Calculated properties

Mn2GaB2 (Cmmm, no. 65) / r²SCAN / ωp 3.89 eV / root-mean-square Fermi velocity 4.46 ×10⁵ m/s / bulk resistivity × electron mean free path 14.8 ×10⁻¹⁶ Ω m² / lowest plasma frequency ωp 3.80 eV / largest principal value of ωp 3.97 eV / ρλ along the most favorable axis 14.4 ×10⁻¹⁶ Ω m²
RbPu3O9 (P-1, no. 2) / r2SCAN+U / ωp 1.52 eV / root-mean-square Fermi velocity 5.03 ×10⁵ m/s / bulk resistivity × electron mean free path 107 ×10⁻¹⁶ Ω m² / lowest plasma frequency ωp 0.10 eV / largest principal value of ωp 2.62 eV / ρλ along the most favorable axis 36.0 ×10⁻¹⁶ Ω m²
Tl3Mn2HfTe6 (C2/m, no. 12) / r2SCAN+rVV10 / ωp 1.99 eV / root-mean-square Fermi velocity 3.86 ×10⁵ m/s / bulk resistivity × electron mean free path 53.7 ×10⁻¹⁶ Ω m² / lowest plasma frequency ωp 1.81 eV / largest principal value of ωp 2.24 eV / ρλ along the most favorable axis 45.1 ×10⁻¹⁶ Ω m²
Cr2Rh3Zn (Pmmm) / r²SCAN / ωp 3.59 eV / root-mean-square Fermi velocity 2.83 ×10⁵ m/s / bulk resistivity × electron mean free path 12.2 ×10⁻¹⁶ Ω m² / lowest plasma frequency ωp 2.65 eV / largest principal value of ωp 4.03 eV / ρλ along the most favorable axis 9.71 ×10⁻¹⁶ Ω m²
Zr2Cr4Zn3C3 (C2/c) / r²SCAN / ωp 1.33 eV / root-mean-square Fermi velocity 1.42 ×10⁵ m/s / bulk resistivity × electron mean free path 44.6 ×10⁻¹⁶ Ω m² / lowest plasma frequency ωp 1.27 eV / largest principal value of ωp 1.43 eV / ρλ along the most favorable axis 40.4 ×10⁻¹⁶ Ω m²
Ba4Zn4Al (P4_2/n, no. 86) / r²SCAN / ωp 2.31 eV / root-mean-square Fermi velocity 2.78 ×10⁵ m/s / bulk resistivity × electron mean free path 27.3 ×10⁻¹⁶ Ω m² / lowest plasma frequency ωp 1.99 eV / largest principal value of ωp 2.84 eV / ρλ along the most favorable axis 19.3 ×10⁻¹⁶ Ω m²
MnPd8Ga2 (C2/m, no. 12) / r²SCAN / ωp 3.95 eV / root-mean-square Fermi velocity 4.67 ×10⁵ m/s / bulk resistivity × electron mean free path 16.6 ×10⁻¹⁶ Ω m² / lowest plasma frequency ωp 3.70 eV / largest principal value of ωp 4.34 eV / ρλ along the most favorable axis 15.0 ×10⁻¹⁶ Ω m²
AgTaNbS4 (P3m1, no. 156) / r2SCAN+rVV10 / ωp 2.47 eV / root-mean-square Fermi velocity 3.51 ×10⁵ m/s / bulk resistivity × electron mean free path 28.7 ×10⁻¹⁶ Ω m² / lowest plasma frequency ωp 0.47 eV / largest principal value of ωp 3.00 eV / ρλ along the most favorable axis 19.4 ×10⁻¹⁶ Ω m²
Ac3SnN (Pm-3m, no. 221) / r2SCAN+rVV10 / ωp 4.42 eV / root-mean-square Fermi velocity 6.22 ×10⁵ m/s / bulk resistivity × electron mean free path 15.6 ×10⁻¹⁶ Ω m²
BaSrPt2 (P-6m2, no. 187) / r²SCAN / ωp 1.62 eV / root-mean-square Fermi velocity 3.77 ×10⁵ m/s / bulk resistivity × electron mean free path 85.0 ×10⁻¹⁶ Ω m² / lowest plasma frequency ωp 1.39 eV / largest principal value of ωp 1.99 eV / ρλ along the most favorable axis 59.9 ×10⁻¹⁶ Ω m²
V4InC3 (P63/mmc) / r²SCAN / ωp 2.50 eV / root-mean-square Fermi velocity 2.63 ×10⁵ m/s / bulk resistivity × electron mean free path 22.9 ×10⁻¹⁶ Ω m² / lowest plasma frequency ωp 1.46 eV / largest principal value of ωp 2.88 eV / ρλ along the most favorable axis 17.7 ×10⁻¹⁶ Ω m²
Y3CrAl3Sn2 (P-62m, no. 189) / r²SCAN / ωp 2.53 eV / root-mean-square Fermi velocity 4.82 ×10⁵ m/s / bulk resistivity × electron mean free path 37.9 ×10⁻¹⁶ Ω m² / lowest plasma frequency ωp 2.37 eV / largest principal value of ωp 2.83 eV / ρλ along the most favorable axis 32.8 ×10⁻¹⁶ Ω m²